First-principles data

PbGe2Si2 (R3m), on the lattice of SnGe2Si2; r2SCAN meta-GGA; DOS within ~0.2 eV of EF: 0.049 states/eV per atom
Co2F8SrZn (No. 10); r2SCAN+U; modulus of elasticity in shear: 28.0 GPa; Young's modulus E: 72.9 GPa; Poisson ratio (ν): 0.30; ρ_calc: 4.42 g/cm^3; bulk modulus (K): 56.1 GPa; elastic anisotropy (universal index): 3.5
CaWO4 (calcium tungstate) (No. 13); r2SCAN meta-GGA; bulk/shear modulus ratio: 2.32; longitudinal elastic wave velocity (vl): 4.59 km/s; shear sound velocity: 2.40 km/s; Debye-averaged speed of sound: 2.68 km/s; Debye temperature θD: 342 K; theoretical minimum κL: 0.96 W/m·K; vs experiment: CaWO4 (tetragonal, I41/a): longitudinal speed of sound 4.553 km/s (295 K, Hill average of measured adiabatic single-crystal elastic constants), transverse speed of sound 2.472 km/s (293 K, Hill average of single-crystal elastic constants), Debye temperature 348.1 K (295 K, from elastic constants, Hill average of single-crystal elastic constants)
F42Ge7HgZn6 (No. 148); r2SCAN meta-GGA; bulk modulus B: 35 GPa